{"formula": "YMnSi", "sg": "P4/nmm", "xc": "r²SCAN", "entropy of lattice vibrations at 50 K [J/(mol K)]": 5.1, "entropy of lattice vibrations at 100 K [J/(mol K)]": 23.7, "entropy of lattice vibrations at 200 K [J/(mol K)]": 60.3, "entropy of lattice vibrations at 298 K [J/(mol K)]": 86.7, "entropy of lattice vibrations at 600 K [J/(mol K)]": 136.5, "entropy of lattice vibrations at 1000 K [J/(mol K)]": 174.3}
{"formula": "NaPrO2", "sg": "I41/amd", "xc": "r²SCAN", "entropy of lattice vibrations at 50 K [J/(mol K)]": 8.4, "entropy of lattice vibrations at 100 K [J/(mol K)]": 28.8, "entropy of lattice vibrations at 200 K [J/(mol K)]": 70.4, "entropy of lattice vibrations at 298 K [J/(mol K)]": 103.2, "entropy of lattice vibrations at 600 K [J/(mol K)]": 167.6, "entropy of lattice vibrations at 1000 K [J/(mol K)]": 217.2}
{"formula": "silver dicyanamide (AgC2N3)", "sg": "P3_121", "xc": "r2SCAN+rVV10", "entropy of lattice vibrations at 50 K [J/(mol K)]": 27.0, "entropy of lattice vibrations at 100 K [J/(mol K)]": 59.4, "entropy of lattice vibrations at 200 K [J/(mol K)]": 109.8, "entropy of lattice vibrations at 298 K [J/(mol K)]": 147.6, "entropy of lattice vibrations at 600 K [J/(mol K)]": 225.6, "entropy of lattice vibrations at 1000 K [J/(mol K)]": 291.0}
{"formula": "Zn2GeSiN4", "sg": "P2_1", "xc": "r²SCAN", "entropy of lattice vibrations at 50 K [J/(mol K)]": 4.8, "entropy of lattice vibrations at 100 K [J/(mol K)]": 25.6, "entropy of lattice vibrations at 200 K [J/(mol K)]": 75.2, "entropy of lattice vibrations at 298 K [J/(mol K)]": 121.6, "entropy of lattice vibrations at 600 K [J/(mol K)]": 232.0, "entropy of lattice vibrations at 1000 K [J/(mol K)]": 325.6}